CrN3U2 [Immm, No. 71]; r²SCAN; plasma frequency 1.46 eV; rms Fermi velocity 1.30 ×10⁵ m/s; resistivity times mean free path 33.8 ×10⁻¹⁶ Ω m²; lowest plasma frequency 1.40 eV; highest plasma frequency 1.49 eV; resistivity times mean free path along best axis 29.9 ×10⁻¹⁶ Ω m²
CrCuNaTe3 [P21/m, No. 11]; r²SCAN+rVV10; plasma frequency 2.35 eV; rms Fermi velocity 4.27 ×10⁵ m/s; resistivity times mean free path 41.1 ×10⁻¹⁶ Ω m²; lowest plasma frequency 0.62 eV; highest plasma frequency 3.37 eV; resistivity times mean free path along best axis 20.6 ×10⁻¹⁶ Ω m²
La2Si3Zn5 [P4mm, No. 99]; r²SCAN; plasma frequency 2.93 eV; rms Fermi velocity 5.58 ×10⁵ m/s; resistivity times mean free path 34.1 ×10⁻¹⁶ Ω m²; lowest plasma frequency 2.45 eV; highest plasma frequency 3.14 eV; resistivity times mean free path along best axis 30.7 ×10⁻¹⁶ Ω m²
GaV8 [Fmmm, No. 69]; r²SCAN; plasma frequency 2.55 eV; rms Fermi velocity 1.81 ×10⁵ m/s; resistivity times mean free path 15.4 ×10⁻¹⁶ Ω m²; lowest plasma frequency 2.48 eV; highest plasma frequency 2.63 eV; resistivity times mean free path along best axis 14.4 ×10⁻¹⁶ Ω m²